According to DFT (r2SCAN), ScCo2B2C (space group I4/mmm) has a magnetic moment of 0.00 Bohr magnetons per atom.
At the DFT (PBEsol) level, Mo2H (space group P-31m) shows a magnetic moment of 0.00 Bohr magnetons per atom.
According to r2SCAN+U, Mn2SnO6 (space group C2/m) has a magnetic moment of 0.67 Bohr magnetons per atom.
According to r2SCAN+rVV10, RbGeBr3 (space group R3c) has a magnetic moment of 0.00 Bohr magnetons per atom.
According to r2SCAN+rVV10, CsBrCl4 (space group P2_1/c) has a magnetic moment of 0.00 Bohr magnetons per atom.
According to DFT (r2SCAN), LuY4In3 (space group P-31m) (remark: the magnetic order is undecided) has a magnetic moment of 0.10 Bohr magnetons per atom.
According to DFT (r2SCAN), ZnSeO4 (space group Cmcm) has a magnetic moment of 0.00 Bohr magnetons per atom.
According to r2SCAN+rVV10, BiMnO3 (space group R3c) has a magnetic moment of 0.80 Bohr magnetons per atom. In experiments on BiMnO3 (phase not stated), the saturation moment per atom is 0.72 μB (polycrystal, bulk).
At the r2SCAN+U level, Cu3CrF12 (space group C2/c) shows a magnetic moment of 0.00 Bohr magnetons per atom.
At the DFT (PBE) level, SrCu2SiSe4 (space group I222) shows a magnetic moment of 0.00 Bohr magnetons per atom.
At the r2SCAN+rVV10 level, RbAlGe2O6 (space group P1) shows a magnetic moment of 0.00 Bohr magnetons per atom.
At the r2SCAN+rVV10 level, CsAsO2 (space group P212121) shows a magnetic moment of 0.00 Bohr magnetons per atom.